First-principles data

ε-AuSn2
functional: PET-OMAD-S (machine-learned potential)
unit cell volume (Z = 8): 573.2 Å³

HfGeS (space group P4/nmm)
functional: r2SCAN
unit cell volume (Z = 2): 104.2 Å³

cadmium zinc oxide CdZn3O4 (space group P-43m)
functional: SevenNet-0 (machine-learned potential)
unit cell volume: 107.8 Å³
number of formula units Z: 1

Li2Sr2As2Te (space group R-3m)
functional: PBE
unit cell volume (hexagonal axes): 555.2 Å³
number of formula units Z: 3
volume per atom: 26.44 Å³

xenotime TmPO4
functional: PBE
unit cell volume (Z = 4): 284.2 Å³
volume per atom: 11.84 Å³

magnesium mercury telluride MgHg3Te4 (space group R3m)
functional: OFR2
unit cell volume (hexagonal axes): 822.2 Å³
number of formula units Z: 3

calcium yttrium titanium oxide Ca3Y2Ti3O12 (space group Ia-3d)
functional: r2SCAN
unit cell volume: 2174 Å³
number of atoms in the cell: 160

intermetallic VMoPt8 (space group P4/m)
functional: r²SCAN+rVV10
unit cell volume (10 atoms): 148.3 Å³
volume per atom: 14.83 Å³